First-principles data

OsBi2 [Pnnm] was studied in HSE06, where its heat of formation equals 0.31 eV atom⁻¹.
Within r2SCANh, PoO2 [No. 60] (spin-restricted) is found to have a heat of formation of -1.04 eV atom⁻¹. Experimentally, PoO2 (Fm-3m) has a formation enthalpy of -60 kcal/mol (298 K).
Ca2YNbO6 [No. 14] was studied in r2SCAN, where its heat of formation equals -3.40 eV atom⁻¹.
Within r2SCAN+U, TiHCl2 [No. 12] is found to have a heat of formation of -1.26 eV atom⁻¹.
TlAlSe2 [No. 140] was studied in HSE06, where its heat of formation equals -0.85 eV atom⁻¹.
PbTiO3 [No. 63] was studied in r2SCAN+rVV10, where its heat of formation equals -2.59 eV atom⁻¹. Experiment gives PbTiO3 (tetragonal, P4mm) a formation enthalpy of -1145.2 kJ/mol, or -2.3738 eV/atom (298 K).
PbGeBr2Cl2 [No. 1] was studied in rev-vdW-DF2, where its heat of formation equals -0.91 eV atom⁻¹.
BaBe2Ge2 [No. 139] was studied in PBE, where its heat of formation equals -0.18 eV atom⁻¹.
InTe [Fm-3m] was studied in PBE, where its heat of formation equals -0.29 eV atom⁻¹. In the lab, InTe (I4/mcm) shows a formation enthalpy of -17.2 kcal/mol (298 K).
Within PET-OMat-S (machine-learned potential), TaRuRhCo [No. 47] is found to have a heat of formation of -0.32 eV atom⁻¹.
Within r2SCAN, K4BaI5 [No. 129] is found to have a heat of formation of -1.67 eV atom⁻¹.
Within PBE, Cr2PtAu [No. 65] is found to have a heat of formation of -0.12 eV atom⁻¹.
Cu3Zn(OH)6Cl2 [No. 166] was studied in r2SCAN, where its heat of formation equals -1.03 eV atom⁻¹.
CaCl [No. 129] was studied in r2SCAN, where its heat of formation equals -1.85 eV atom⁻¹.
Cr2S2Cl [No. 62] was studied in r2SCAN, where its heat of formation equals -1.09 eV atom⁻¹.
Within r2SCAN, Li5AlSe [No. 123] is found to have a heat of formation of -0.61 eV atom⁻¹.
LaCu2O4 [No. 88] was studied in PBE, where its heat of formation equals -1.62 eV atom⁻¹.
NdMo2SiC [Cmcm] was studied in PBE, where its heat of formation equals -0.38 eV atom⁻¹.
Zr2TiTc2 [No. 139] was studied in LDA, where its heat of formation equals -0.31 eV atom⁻¹.
Ca3AsN [Im-3] was studied in r2SCAN, where its heat of formation equals -1.29 eV atom⁻¹.
Ag2MgFe2S5 [No. 36] was studied in r2SCAN, where its heat of formation equals -0.66 eV atom⁻¹.
Within r2SCAN, LaFeN2 [No. 123] is found to have a heat of formation of -0.91 eV atom⁻¹.
Within PBE, CoMoSi4 [No. 123] is found to have a heat of formation of -0.30 eV atom⁻¹.
AlVO4 [No. 82] was studied in r2SCAN+U, where its heat of formation equals -2.75 eV atom⁻¹.
Sr2MnWO6 [C2/c] was studied in r2SCAN, where its heat of formation equals -2.79 eV atom⁻¹.
Si3C2 [No. 8] was studied in r2SCAN (remark: doubtful: it includes the strain energy of another functional's geometry), where its heat of formation equals 0.46 eV atom⁻¹.
Within r2SCAN, BaIrBi [No. 198] is found to have a heat of formation of -0.47 eV atom⁻¹.
CuNiAl2 [No. 225] was studied in LDA, where its heat of formation equals -0.48 eV atom⁻¹.
Within r2SCAN, NiAsP [No. 4] is found to have a heat of formation of -0.33 eV atom⁻¹.
Within r2SCAN+rVV10, Pd2Hg [No. 65] is found to have a heat of formation of -0.21 eV atom⁻¹.
Within PBE, MnTi2VO8 [Cm] is found to have a heat of formation of -2.50 eV atom⁻¹.
Within r2SCAN, LiCrGe2O6 [No. 15] is found to have a heat of formation of -2.06 eV atom⁻¹.